DFT results

α-germanium telluride by PET-MAD-S 1.6 (machine-learned potential) -> unit cell volume (hexagonal axes) 167.1 Å³, number of atoms in the cell 6
LaPtGa₄ [Cmcm] by r²SCAN -> volume of the conventional unit cell (Z = 4) 464.9 Å³, volume per atom 19.37 Å³